First-principles data

RbAg2PO4 (space group I-42m) by HSE06, on the structure from HSE06, of the electrons alone → refractive index n (HSE06) 1.761, Δn (HSE06) 0.025
SrSnO3 (space group Imma) by HSE06, on the structure from r2SCAN, of the electrons alone, at long wavelengths → refractive index n (HSE06) 1.948, Δn (HSE06) 0.017
LiF2 (space group C2/m) by HSE06, on the structure from r2SCAN+rVV10, of the electrons alone, at long wavelengths → refractive index n (HSE06) 1.430, Δn (HSE06) 0.370
Rb2TiO3 (space group Cmcm) by HSE06, on the structure from r2SCAN, of the electrons alone, at long wavelengths → refractive index n (HSE06) 1.757, Δn (HSE06) 0.134
TcSc₂O₅ (space group C2/m) by HSE06, on the structure from r2SCAN, of the electrons alone, at long wavelengths → refractive index n (HSE06) 2.223, Δn (HSE06) 0.327